According to r²SCAN with HSE06 band edges, Dy vacancy in Li3DySb2 in P-3m1 (remark: further charges may be stable; 4f levels left out) has a (0/1-) defect level above the top of the valence band of 0.01 eV, a (0/1-) defect level below the bottom of the conduction band of 0.12 eV, a (1-/2-) defect level above the top of the valence band of 0.02 eV, a (1-/2-) defect level below the bottom of the conduction band of 0.10 eV, a (2-/3-) defect level above the top of the valence band of 0.04 eV and a (2-/3-) defect level below the bottom of the conduction band of 0.08 eV.